First-principles data

Q: What does r2SCAN+rVV10 with HSE06 band edges give for antisite tellurium on the selenium sublattice (Te_{Se}) in W3Te2Se4 in P-6m2 (2g site at (0, 0, 0.41), under growth conditions most favorable to the defect)?
A: The formation energy with the Fermi level at midgap is 0.02 eV.

Task: estimate the r2SCAN + spin-orbit coupling result for electrons in ErBi2O4Cl in P4/mmm.
Answer: thermopower at 900 K for a doping level of 1e+18 cm⁻³ -492 μV K⁻¹, thermopower at 900 K for a doping level of 1e+19 cm⁻³ -297 μV K⁻¹ and thermopower at 900 K for a doping level of 1e+20 cm⁻³ -126 μV K⁻¹

Task: estimate the r2SCAN+rVV10 result for IrPdSb6 in C2/m.
Answer: EFG tensor eigenvalue Vzz for Pd -1.45 ×10²¹ V/m², Pd-site field-gradient asymmetry parameter 0.50, absolute value of the nuclear quadrupole coupling constant of palladium 23.1 MHz and highest-frequency Pd NQR line 6.64 MHz

Task: estimate the HSE06 result for a tellurium vacancy (V_{Te}) in ZnIn2TeSe3 in P1.
Answer: trap level Et − Ev (2+/0) 0.40 eV and trap depth Ec − Et (2+/0) 1.25 eV

Q: What does PBEsol give for ordered Mg0.5Zn0.5Te in I-42d?
A: The E_f is -0.6 eV per atom.

Q: What does r²SCAN give for TiW in P2_1/m?
A: The interband contribution to ε2 at 0.5 eV is 96, the interband contribution to ε2 at 0.75 eV is 63, the interband contribution to ε2 at 1 eV is 36, the interband contribution to ε2 at 1.25 eV is 27, the interband contribution to ε2 at 1.5 eV is 22 and the interband contribution to ε2 at 2 eV is 19.

Q: What does PBEsol+DMFT at 600 K with a fixed double counting give for Fe3NS2 in C2 (double counting: fixed, bands: pbesol, kelvin: 600)?
A: The proportion of states on the magnetic ions at the poorer edge of the DMFT band gap, defined as 0 if the gap is absent or set by a broad band is 0.00 % and the average long-lived magnetic moment of the Fe atoms from DMFT is 2.47 μB.

Q: What does PBEsol give for RbKCaSnO4 in P2/m (-3% (001) biaxial strain)?
A: The lowest optical-branch frequency at the BZ center (negative for an imaginary mode) is 81.53 cm^-1, the orientationally averaged electronic relative permittivity εr,∞ is 3.715 and the long-wavelength index of refraction (isotropic average) is 1.927.

Q: What does r2SCAN+rVV10 give for Mn3Sb4(N2H4)2(OH)2S8 in P-1?
A: The elastic constant C11 is 43.3 GPa, the elastic constant C12 is 15.8 GPa, the elastic constant C13 is 18.8 GPa, the elastic constant C22 is 74.1 GPa, the elastic constant C23 is 24.6 GPa and the elastic constant C33 is 56.2 GPa.

Task: estimate the r²SCAN result for a Co3Ga4(0001) slab in R-3m (outermost layer Ga, subsurface Co).
Answer: surface relaxation Δz of the outer Ga atoms (relative to the slab center, outward positive) -0.04 angstrom

Task: estimate the r2SCAN+rVV10 result for CaF2(110) covered by Ta(110) (remark: this method failed a lab check: a work of adhesion's change between two substrates).
Answer: interface separation energy 0.760 J/m², effective work of adhesion min(W_sep, 2γ_metal) 0.765 J/m² and wetting angle 137 degrees

Q: What does PBE give for Nd3Ga3Ge2O10S3 in P-62c?
A: The V/N is 16 Å^3/atom.

Task: estimate the r²SCAN result for BaIrPtGe2 in I-4m2.
Answer: G 43.0 GPa, E 109 GPa, Poisson's ratio 0.27, mass per unit volume 10.1 g/cm3, bulk modulus of elasticity 72.8 GPa and Ranganathan–Ostoja-Starzewski anisotropy index 0.88

Q: What does HSE06 give for MgBeZnSe3 in P3m1 (+1.2% shear strain between [1-100] and [0001])?
A: The theoretical lowest direct band-gap energy E_dir is 3.213 eV.

Q: What does r²SCAN give for ordered Rb0.75K0.25GaH in Pm?
A: The average bond length from Rb to its 4 closest atoms is 2.854 angstrom.

Task: estimate the HSE06 result for Cs2HgSiCl6 in Fm-3m.
Answer: theoretical bandgap 2.7 eV

Q: What does PBE0 give for the vacancy–germanium complex (V_{N}–Ge_{Al}) in wurtzite aluminum nitride?
A: The trap level Et − Ev (3+/2+) is 0.39 eV, the trap level Et − Ev (2+/+) is 3.38 eV, the trap level Et − Ev (+/0) is 3.79 eV and the trap level Et − Ev (0/2-) is 5.10 eV.

Q: What does r²SCAN give for Zr2Fe3Ge in P6_3/mmc?
A: The bulk modulus B is 136 GPa.

Q: What does r2SCAN+U give for Fe11O12 in P-1?
A: The G is 67.8 GPa, the E is 180 GPa, the Poisson's ratio is 0.33, the mass per unit volume is 5.63 g/cm3, the bulk modulus of elasticity is 171 GPa and the Ranganathan–Ostoja-Starzewski anisotropy index is 0.14.

Q: What does rVV10 give for C6H9N3S2 in P2_1 (-1.5% (001) biaxial strain)?
A: The me* is 1.94 m_0.

Task: estimate the r²SCAN result for CaCu2Si8O20 in P-42_1c.
Answer: average partial charge on calcium by Bader partitioning 1.67 e, average partial charge on copper by Bader partitioning 1.40 e, average partial charge on silicon by Bader partitioning 3.35 e and average partial charge on oxygen by Bader partitioning -1.56 e

Q: What does r2SCAN+rVV10 give for GaAl2Sb3 in Cc?
A: The E_f is -0.2 eV per atom.

Task: estimate the r2SCAN + spin-orbit coupling result for electrons in Bi4O4Se3 in Amm2 (remark: The undoped crystal's own electrons and holes change the coefficient by 10 μV/K or more up to 10¹⁹ per cm³ at 600 K and up to 10²⁰ at 900 K, and the second set's often at heavier doping and lower temperature too. Those values, of which some even have their sign reversed, hang on the gap, and on giving electrons and holes the same relaxation time. r2SCAN usually makes a gap too narrow. HSE06 gives these bands a gap of 0.71 eV).
Answer: thermopower at 600 K for a doping level of 1e+18 cm⁻³ 28 μV K⁻¹, thermopower at 600 K for a doping level of 1e+19 cm⁻³ -321 μV K⁻¹, thermopower at 600 K for a doping level of 1e+20 cm⁻³ -193 μV K⁻¹ and thermopower at 600 K for a doping level of 1e+21 cm⁻³ -70 μV K⁻¹

Task: estimate the PET-OMat-S (machine-learned potential) result for VIrSn in F-43m.
Answer: lowest optical-branch frequency at the BZ center (negative for an imaginary mode) 182.7 cm^-1, average lattice thermal conductivity at 300 K 8.007 W/(m·K) and lattice thermal conductivity (κxx + κyy + κzz)/3 at 300 K with one isotope per element 8.071 W/(m·K)